First-principles data

| Compound | Space group | Functional | Result |
|---|---|---|---|
| CaIrAs | Cmcm | r2SCAN meta-GGA | unit cell volume 227.6 Å³; number of formula units Z 4; volume per atom 18.97 Å³ |
| cubic Ni4SnSiO8 | F-43m, no. 216 | rigid-ion Morse (force field) | unit-cell volume 590.0 Å³; number of formula units Z 4; volume per atom 10.54 Å³ |